Co3Mn2Pt3 (Pmm2) by DFT (PBEsol) → unit-cell volume 101.0 Å³, number of atoms in the cell 8, volume per atom 12.62 Å³
Al8Re4Sc (I4/mmm) by DFT (r2SCAN) → unit cell volume (Z = 2) 412.6 Å³
HfPtSi (P21/m) by DFT (r2SCAN) → cell volume 288.7 Å³, number of atoms in the cell 18
MoNiO6Ti (Pbcn) by r²SCAN+U → volume of the unit cell (36 atoms) 379.1 Å³
InO4RhSr (Pmc21) by DFT (r2SCAN) → cell volume V (Z = 4) 346.9 Å³
Zn2Sn3Ta2O13 (P-1) by DFT (r2SCAN) → conventional cell volume (Z = 2) 469.2 Å³, volume per atom 11.73 Å³
MoN2W (P63/mmc) by PET-OMAD-S (machine-learned potential) → unit cell volume 79.33 Å³, number of formula units Z 2
AsFO (Cc) by PET-OMat-S+D3(BJ) (machine-learned potential) → unit cell volume 201.5 Å³, number of atoms in the cell 12
Cs5Na3Te8 (Cm) by PET-OMat-S+D3(BJ) (machine-learned potential) (remark: doubtful: the cells may differ in a second way, such as a distortion that only some of them made, so their differences needn't come from the stated change) → unit cell volume 1287 Å³, number of formula units Z 2
CrCs2O4 (Pnma) by DFT (r2SCAN) → volume of the unit cell 596.7 Å³, number of formula units Z 4
Ag2AlSr (Cmcm) by DFT (r2SCAN) → unit cell volume 380.3 Å³, number of formula units Z 4, volume per atom 23.77 Å³
Sn3CdMgSe5 (Cm) by DFT (PBE) → cell volume 517.5 Å³, number of formula units Z 2
Ni3OsP2 (P-4m2) by DFT (r2SCAN) → cell volume V (Z = 1) 74.40 Å³, volume per atom 12.40 Å³
L12 Fe3Ge by DFT (r2SCAN) → cell volume 49.08 Å³, number of atoms in the cell 4
LiNb2O5 (Pmmn) by PBE+D3(BJ) → conventional cell volume 196.4 Å³, number of atoms in the cell 16
N3Y4 (R-3m) by MACE-MPA-0 (machine-learned potential) → unit cell volume (hexagonal axes) 365.2 Å³, number of atoms in the cell 21, volume per atom 17.39 Å³